[r2SCAN meta-GGA] KAlGe2O6 [C2/c]: conventional cell volume = 585.6 Å³, number of formula units Z = 4
[r2SCAN meta-GGA] Ag1 Ca1 Se2 [C2/m]: cell volume V (Z = 8) = 762.2 Å³
[r2SCAN meta-GGA] Ag1 Cs1 S3 Zr1 [Cmcm]: cell volume = 615.6 Å³, number of formula units Z = 4
[r2SCAN+rVV10] Ag2 O3 Si1 [P212121]: unit cell volume = 317.0 Å³, number of formula units Z = 4, volume per atom = 13.21 Å³